LaRhPdSbAs (space group P4/nmm), -1.5% biaxial strain in the (001) plane by r²SCAN+rVV10 (remark: doubtful) → density of states within about 0.2 eV of the Fermi level 0.396 states/eV per atom
TiNbGaAl (space group Pmmm), +1% biaxial strain in the (100) plane by optB86b-vdW → density of states within about 0.2 eV of the Fermi level 0.541 states/eV per atom, mean Fermi velocity 4.925 10⁵ m/s, energy relative to the unstrained cell 0.927 meV/atom, mean in-plane stress, positive in tension 1.020 GPa